Within PET-OMat-S (machine-learned potential), Ti3CN2 (Fmmm) is found to have a cell volume V of 235.3 Å³ and a number of atoms in the cell of 24.

Within DFT (r2SCAN), TaNb3C3 (R3m, rhombohedral) is found to have a cell volume V (hexagonal axes, Z = 3) of 261.3 Å³.

Hf3C2As (P63/mmc) was studied in DFT (r2SCAN), where its cell volume V equals 175.9 Å³, its number of atoms in the cell equals 12 and its volume per atom equals 14.66 Å³.

Ca2AuN (Cmcm, orthorhombic) was studied in DFT (r2SCAN), where its cell volume V equals 316.4 Å³, its number of atoms in the cell equals 16 and its volume per atom equals 19.78 Å³.

GaAlN2 (P3m1, trigonal) was studied in CHGNet 0.3.0 (machine-learned potential), where its cell volume V equals 44.61 Å³ and its number of formula units Z equals 1.

Within DFT (r2SCAN), CaNi6In6 (Immm, orthorhombic) is found to have a cell volume V of 426.4 Å³, a number of formula units Z of 2 and a volume per atom of 16.40 Å³.

PbMg7Ga16Te16Se16 (C2, monoclinic) was studied in HSEsol, where its cell volume V (112 atoms) equals 3192 Å³.

Within r²SCAN+rVV10, h-boron nitride is found to have a cell volume V of 35.32 Å³, a number of formula units Z of 2 and a volume per atom of 8.830 Å³.

orthorhombic LuFeO3 (Pnma, orthorhombic) was studied in r²SCAN+rVV10, where its cell volume V (Z = 4) equals 215.8 Å³.

NaYPb (F-43m, cubic) was studied in DFT (r2SCAN), where its cell volume V equals 389.0 Å³ and its number of atoms in the cell equals 12.

Within DFT (r2SCAN), Fe2Mn7 (P-62m) is found to have a cell volume V of 93.11 Å³, a number of atoms in the cell of 9 and a volume per atom of 10.35 Å³.

Within LDA+U, Cu3ZnO4 (P-43m, cubic) is found to have a cell volume V (8 atoms) of 84.28 Å³.